DFT results

* VPd3 (I4/mmm): DFT (r2SCAN) E_above_hull 0.0 meV/atom, cohesive energy (E_coh) 4.52 eV per atom, DOS(E_F) 0.98 per eV per atom, bare electronic specific heat coefficient γ 9.28 mJ/(mol K²), ρ 10.55 g/cm3
* Ba3Pd2As2 (Immm): r2SCAN+rVV10 E_above_hull 43 meV/atom, cohesive energy (E_coh) 4.14 eV per atom, DOS(E_F) 0.33 per eV per atom, bare electronic specific heat coefficient γ 5.39 mJ/(mol K²), ρ 6.35 g/cm3
* Ba2BiAs (Cmcm): r2SCAN+rVV10 E_above_hull 76 meV/atom, cohesive energy (E_coh) 3.65 eV per atom, DOS(E_F) 0.13 per eV per atom, bare electronic specific heat coefficient γ 1.24 mJ/(mol K²), ρ 6.23 g/cm3, DFT+SOC formation energy -1.139 eV per atom
* HfTi2Ir (Immm): DFT (r2SCAN) E_above_hull 39 meV/atom, cohesive energy (E_coh) 6.31 eV per atom, DOS(E_F) 0.70 per eV per atom, bare electronic specific heat coefficient γ 6.64 mJ/(mol K²), ρ 11.32 g/cm3, DFT+SOC formation energy -0.600 eV per atom
* Ca2Ni2Al (Immm): DFT (r2SCAN) E_above_hull 40 meV/atom, cohesive energy (E_coh) 3.69 eV per atom, DOS(E_F) 0.45 per eV per atom, bare electronic specific heat coefficient γ 5.30 mJ/(mol K²), ρ 3.79 g/cm3
* CaMgZn (P-62m): DFT (r2SCAN) E_above_hull 18 meV/atom, cohesive energy (E_coh) 1.96 eV per atom, DOS(E_F) 0.70 per eV per atom, bare electronic specific heat coefficient γ 4.95 mJ/(mol K²), ρ 2.94 g/cm3
* La2Pd3ZnGa4 (P-4m2): DFT (r2SCAN) E_above_hull 21 meV/atom, cohesive energy (E_coh) 4.09 eV per atom, DOS(E_F) 0.69 per eV per atom, bare electronic specific heat coefficient γ 16.2 mJ/(mol K²), ρ 7.95 g/cm3
* Sr2RhPtN (P4/mmm): DFT (r2SCAN) E_above_hull 71 meV/atom, cohesive energy (E_coh) 4.58 eV per atom, DOS(E_F) 0.18 per eV per atom, bare electronic specific heat coefficient γ 2.15 mJ/(mol K²), ρ 7.59 g/cm3, DFT+SOC formation energy -0.651 eV per atom
* Cu2Ag3Zn7 (P2/m): DFT (r2SCAN) E_above_hull 96 meV/atom, cohesive energy (E_coh) 2.21 eV per atom, DOS(E_F) 0.21 per eV per atom, bare electronic specific heat coefficient γ 6.0 mJ/(mol K²), ρ 8.49 g/cm3
* Y5Ni2Ag (I4/mcm): DFT (r2SCAN) E_above_hull 18 meV/atom, cohesive energy (E_coh) 4.36 eV per atom, DOS(E_F) 1.09 per eV per atom, bare electronic specific heat coefficient γ 20.64 mJ/(mol K²), ρ 5.78 g/cm3
* SrPd2Si2 (Fddd): DFT (r2SCAN) E_above_hull 74 meV/atom, cohesive energy (E_coh) 4.55 eV per atom, DOS(E_F) 0.50 per eV per atom, bare electronic specific heat coefficient γ 5.90 mJ/(mol K²), ρ 5.98 g/cm3
* BaSrPt (P3m1): r2SCAN+rVV10 E_above_hull 35 meV/atom, cohesive energy (E_coh) 4.07 eV per atom, DOS(E_F) 0.38 per eV per atom, bare electronic specific heat coefficient γ 2.70 mJ/(mol K²), ρ 5.62 g/cm3, DFT+SOC formation energy -0.585 eV per atom
* Y5RuSb2 (Pnma): r2SCAN+rVV10 E_above_hull 0.0 meV/atom, cohesive energy (E_coh) 5.14 eV per atom, DOS(E_F) 0.73 per eV per atom, bare electronic specific heat coefficient γ 13.76 mJ/(mol K²), ρ 6.15 g/cm3, DFT+SOC formation energy -0.888 eV per atom
* Ba3Pd3Au (C2/m): DFT (r2SCAN) E_above_hull 56 meV/atom, cohesive energy (E_coh) 3.74 eV per atom, DOS(E_F) 0.30 per eV per atom, bare electronic specific heat coefficient γ 4.97 mJ/(mol K²), ρ 7.47 g/cm3, DFT+SOC formation energy -0.614 eV per atom
* Ba2RhPtN (P4/mmm): r2SCAN+rVV10 E_above_hull 68 meV/atom, cohesive energy (E_coh) 4.89 eV per atom, DOS(E_F) 0.07 per eV per atom, bare electronic specific heat coefficient γ 0.80 mJ/(mol K²), ρ 8.17 g/cm3, DFT+SOC formation energy -0.619 eV per atom
* BaGaAl3 (I4mm): DFT (r2SCAN) E_above_hull 0.0 meV/atom, cohesive energy (E_coh) 3.49 eV per atom, DOS(E_F) 0.24 per eV per atom, bare electronic specific heat coefficient γ 2.80 mJ/(mol K²), ρ 4.16 g/cm3
* Ca2Cu5Zn4 (Fmmm): DFT (r2SCAN) E_above_hull 48 meV/atom, cohesive energy (E_coh) 2.85 eV per atom, DOS(E_F) 0.41 per eV per atom, bare electronic specific heat coefficient γ 10.7 mJ/(mol K²), ρ 5.97 g/cm3
* Ta2Rh2Au (P4/mbm): DFT (r2SCAN) E_above_hull 84 meV/atom, cohesive energy (E_coh) 6.41 eV per atom, DOS(E_F) 0.69 per eV per atom, bare electronic specific heat coefficient γ 8.15 mJ/(mol K²), ρ 15.44 g/cm3, DFT+SOC formation energy -0.374 eV per atom
* BaNbNiAs2 (I-4m2): DFT (r2SCAN) E_above_hull 39 meV/atom, cohesive energy (E_coh) 4.61 eV per atom, DOS(E_F) 0.60 per eV per atom, bare electronic specific heat coefficient γ 7.00 mJ/(mol K²), ρ 6.54 g/cm3
* Ba2AuZn3Al4 (P-4m2): DFT (r2SCAN) E_above_hull 57 meV/atom, cohesive energy (E_coh) 2.96 eV per atom, DOS(E_F) 0.48 per eV per atom, bare electronic specific heat coefficient γ 11.2 mJ/(mol K²), ρ 5.69 g/cm3, DFT+SOC formation energy -0.343 eV per atom
* Pd3Cu3Zn2 (Pmmm): DFT (r2SCAN) E_above_hull 40 meV/atom, cohesive energy (E_coh) 3.69 eV per atom, DOS(E_F) 0.26 per eV per atom, bare electronic specific heat coefficient γ 4.88 mJ/(mol K²), ρ 10.06 g/cm3
* MgIr2In2 (Immm): DFT (r2SCAN) E_above_hull 27 meV/atom, cohesive energy (E_coh) 4.47 eV per atom, DOS(E_F) 0.32 per eV per atom, bare electronic specific heat coefficient γ 3.70 mJ/(mol K²), ρ 11.69 g/cm3, DFT+SOC formation energy -0.300 eV per atom
* Li3YBi2 (P-3m1): DFT (r2SCAN) E_above_hull 0.0 meV/atom, cohesive energy (E_coh) 3.05 eV per atom, DOS(E_F) 0.016 per eV per atom, bare electronic specific heat coefficient γ 0.24 mJ/(mol K²), ρ 6.44 g/cm3, DFT+SOC formation energy -0.786 eV per atom
* NiPt2Au (P4mm): DFT (r2SCAN) E_above_hull 83 meV/atom, cohesive energy (E_coh) 4.87 eV per atom, DOS(E_F) 0.76 per eV per atom, bare electronic specific heat coefficient γ 7.16 mJ/(mol K²), ρ 18.22 g/cm3, DFT+SOC formation energy -0.011 eV per atom